First-principles data

crystal  symmetry  functional  net magnetic moment μ [Bohr magnetons per atom]
monoclinic Y<sub>2</sub>Mn<sub>2</sub>GeSiC  Cm  DFT (r2SCAN)  0.01
orthorhombic CaAu<sub>2</sub>Cd<sub>5</sub>  Immm  DFT (r2SCAN)  0.00